Task: estimate the r2SCAN result for Zr2Se [Pnnm] (at 600 K).
Answer: cubic-to-harmonic force ratio in percent at classical thermal displacements 21, percent of heat-carrying phonon scattering due to four-phonon processes 7 and percentage contribution of tunneling to thermal conductivity 14

Task: estimate the HSE06 result for a random mixed crystal of SrMo₀.₂₅Cr₀.₇₅O₄ [I4₁/a].
Answer: separation between the VBM and the conduction-band edge close to wave vector (0.35, 0.54, 0) 4.26 eV

Q: What does r2SCAN+rVV10 give for amorphous 60In₂O₃–21.8Ga₂O₃–18.2SnO₂ (mol%) (remark: a learned potential made the glass)?
A: The density is 6.60 g cm⁻³.

Q: What does r2SCAN give for ordered BaHf₀.₅Zr₀.₅O₃ [Fm3̄m]?
A: The highest phonon frequency ω_max is 808 cm⁻¹, the average phonon wavenumber is 280 cm⁻¹, the ΘD from the first moment of the phonon DOS is 537 K, the largest gap in the phonon spectrum is 125 cm⁻¹, the E_ZPE is 52.1 meV/atom and the isochoric specific heat capacity (298 K) is 0.325 J/(g K).

Task: estimate the r2SCAN result for MgO₆SbSr₂ [R3̄].
Answer: DOS at EF 0.43 per eV per atom

Task: estimate the r2SCAN result for PtSO4 [P42/m] (at 300 K).
Answer: κL 20 W/(m K), isotope-pure lattice thermal conductivity (LTC) 21 W/(m K), lattice thermal conductivity of a polycrystal with 100 nm grains 11 W/(m K), thermal diffusivity of the lattice 11 mm²/s, ρc_v 1.92 MJ/(m³ K) and anharmonic phonon linewidth as a percentage of phonon frequency (weighted by heat capacity) 0.83

Q: What does r2SCAN+rVV10 with HSE06 band edges give for O on Te's site in InTe [R3m] (site 3a at 0 0 0.28, in the growth that favours it most)?
A: The formation energy at the VBM for charge state 0 is 1.20 eV, the formation energy at the VBM for charge state -1 is 2.37 eV and the formation energy at the VBM for charge state -2 is 3.37 eV.

Task: estimate the r2SCAN result for BaAl2TeO6 [C2/c] (at 300 K).
Answer: κL along a in a single 100 nm grain 2.8 W/(m K), b-axis κph within one 100 nm crystallite 2.1 W/(m K) and c-axis lattice thermal conductivity of a single 100 nm grain 3.3 W/(m K)

Q: What does r2SCAN shifted to the HSE06 gap give for AgCa₂O₃ [C2/m]?
A: The electronic part of the relative permittivity (εel) is 13.9, the optical anisotropy Δn in the long-wavelength limit is 3.802, the Δn at 589 nm is 1.815, the photon energy at which the direct absorption coefficient reaches 1 μm⁻¹ is 1.53 eV and the computed absorption onset relative to the band gap is 0.14 eV.

Task: estimate the optB86b-vdW result for MoN₂Zn [P6₃mc] (+1% biaxial strain in the (10-10) plane).
Answer: density of states within about 0.2 eV of the Fermi energy 0.037 states/eV per atom

Q: What does r2SCAN give for Co2NiIr [P2/m]?
A: The density of states at the Fermi energy including spin-orbit interaction is 1.02 per eV per atom and the binding energy per atom relative to free atoms (SOC included) is 5.03 eV per atom.

Task: estimate the r2SCAN with HSE06 band edges result for antisite lanthanum on the niobium sublattice in Ba₂LaNbO₆ [C2/m] (remark: further charges may be stable).
Answer: (−2/−1) thermodynamic transition level above the valence band edge 1.33 eV and (−2/−1) thermodynamic transition level below the conduction band edge 3.25 eV

Task: estimate the PBEsol result for Br₂Cl₄Cs₂S [I4/mmm].
Answer: cell volume per atom 30.4 Å^3/atom

Task: estimate the r2SCAN result for Fe2NiGaN [P4/mmm].
Answer: magnitude of CQ(N) 0.490 MHz and highest ν_NQR(N) 0.368 MHz

Task: estimate the r2SCAN+rVV10 with HSE06 band edges result for I4/mmm Ba₂SnO₄(001)/Pnma BaCu₂Se₂(100).
Answer: valence band step from BaCu₂Se₂ to Ba₂SnO₄ -1.87 eV and conduction band step from BaCu₂Se₂ to Ba₂SnO₄ 0.866 eV

Task: estimate the r2SCAN result for C₂HfTa (001) [P4/mmm] (HfC-terminated, with TaC beneath).
Answer: work function φ 3.21 eV

Task: estimate the r2SCAN+U result for CeO₆U₂ [Immm].
Answer: total magnetic moment per atom 0.44 Bohr magnetons per atom

Q: What does r2SCAN+rVV10 give for a-Al₀.₅₆Hf₀.₄₄O₀.₇₇₂N₀.₆₃₂ (remark: a learned potential made the glass)?
A: The density is 6.747 g cm⁻³, the Young's modulus E is 176.526 GPa, the average coordination number of the cations is 4.960, the average bond distance is 1.995 angstrom and the formation energy per atom is -2.525 eV per atom.

Q: What does r2SCAN give for AlPd₂ [Pnma]?
A: The vibrational free energy F_vib at T = 50 K is 33 meV/atom, the vibrational free energy F_vib at T = 100 K is 29 meV/atom, the vibrational free energy F_vib at T = 200 K is 11 meV/atom, the vibrational free energy F_vib at T = 298 K is -18 meV/atom, the vibrational free energy F_vib at T = 600 K is -148 meV/atom and the vibrational free energy F_vib at T = 1000 K is -381 meV/atom.

Q: What does r2SCAN give for Gd₃O₆Sc [Cmc2₁] (at 600 K)?
A: The κL along a in a single 100 nm grain is 1.7 W/(m K), the b-axis κph within one 100 nm crystallite is 1.5 W/(m K) and the c-axis lattice thermal conductivity of a single 100 nm grain is 2.1 W/(m K).

Task: estimate the r2SCAN result for barium zincate [Cmcm].
Answer: mean phonon thermal conductivity κph at a temperature of 300 K 5.073 W/(m K) and isotopically pure lattice thermal conductivity κ_pure at room temperature, averaged over x, y and z 5.105 W/(m K)

Q: What does HSE06 give for Ba2STe [R-3m]?
A: The lattice parameter along the a axis is 4.735 angstrom, the unit-cell edge length c is 23.42 angstrom, the density is 4.758 g cm⁻³, the average nearest-neighbour interatomic distance is 3.311 angstrom and the shortest Ba nearest-neighbor distance is 3.260 angstrom.

Q: What does r2SCAN+rVV10 give for Br₃CaLi [P2₁/m]?
A: The hole eff. mass (c direction) is 1.0 m_e, the mh* (∥ b) is 2.3 m_e and the hole effective mass along a* is 5.6 m_e.

Q: What does PBEsol give for neutral hydrogen in an interstitial position in C₇HfNb₂Ta₄ [P1̄] (28-atom cell, from the pure elements)?
A: The E_f is 1.57 eV.